Calculated properties

[r²SCAN+rVV10] Cs3KHg2F9 in P-3m1, No. 164 (remark: the magnetic order is undecided): maximum local magnetic moment = 0.17 Bohr magnetons, saturation magnetisation μ_0M_s = 0.04 T, abs(P(E_F)) = 100 %, energy of the lowest non-ferromagnetic order relative to the ferromagnetic state = 1 meV per magnetic atom
[DFT (r2SCAN)] Ca5CAs2 in P-62m, No. 189: maximum local magnetic moment = 0.20 Bohr magnetons, saturation magnetisation μ_0M_s = 0.01 T, abs(P(E_F)) = 23 %
[DFT (r2SCAN)] Tl2PdF5 in P4/mmm: maximum local magnetic moment = 0.41 Bohr magnetons, saturation magnetisation μ_0M_s = 0.00 T, energy of the lowest non-ferromagnetic order relative to the ferromagnetic state = -56 meV per magnetic atom
[DFT (r2SCAN)] CaTaWC in Cmcm, No. 63 (remark: the magnetic order is undecided): maximum local magnetic moment = 0.07 Bohr magnetons, saturation magnetisation μ_0M_s = 0.01 T, abs(P(E_F)) = 5 %
[r²SCANh] trichromium tetroxide in I41/amd, No. 141 (remark: the magnetic order is undecided): maximum local magnetic moment = 3.03 Bohr magnetons, saturation magnetisation μ_0M_s = 0.00 T, energy of the lowest non-ferromagnetic order relative to the ferromagnetic state = -35 meV per magnetic atom
[DFT (r2SCAN)] CuIn2GeO6 in Pna21, No. 33: maximum local magnetic moment = 0.64 Bohr magnetons, saturation magnetisation μ_0M_s = 0.00 T, energy of the lowest non-ferromagnetic order relative to the ferromagnetic state = -13 meV per magnetic atom
[r²SCAN+rVV10] Na4NpO5 in I4/m, No. 87: maximum local magnetic moment = 0.98 Bohr magnetons, saturation magnetisation μ_0M_s = 0.00 T, energy of the lowest non-ferromagnetic order relative to the ferromagnetic state = -3 meV per magnetic atom
[DFT (r2SCAN)] Fe4Co4PtGa in P4/mmm, No. 123: maximum local magnetic moment = 3.20 Bohr magnetons, saturation magnetisation μ_0M_s = 0.00 T, abs(P(E_F)) = 0.00 %, energy of the lowest non-ferromagnetic order relative to the ferromagnetic state = -4 meV per magnetic atom